r²SCAN predicts that Sn2Te3 in R-3m has a cell volume V (hexagonal axes) of 491.7 Å³ and a number of atoms in the cell of 15.
r²SCAN+U gives tetragonal CuAgF3 in P4/mmm, #123 a volume of the conventional unit cell (Z = 1) of 62.75 Å³.
r²SCAN predicts that rhombohedral Mo2CrC2 in R-3m, #166 has a volume of the conventional unit cell (hexagonal axes, 15 atoms) of 166.5 Å³ and a volume per atom of 11.10 Å³.
r²SCAN gives ThV2Al20 in Fd-3m a unit cell volume of 3025 Å³, a number of formula units Z of 8 and a volume per atom of 16.44 Å³.
r²SCAN predicts that LuSb2O4Cl in R-3m has a volume of the conventional unit cell (hexagonal axes, 24 atoms) of 383.8 Å³.
r²SCAN predicts that monoclinic Ni2CoSi3P6 in C2, #5 has a unit cell volume (Z = 2) of 399.2 Å³.
r²SCAN gives Ra3SrTh2O8 in Cm a cell volume V (Z = 2) of 567.6 Å³ and a volume per atom of 20.27 Å³.
GGA-PBEsol gives Ag3PS4 in Pmn21 a conventional cell volume (16 atoms) of 331.0 Å³.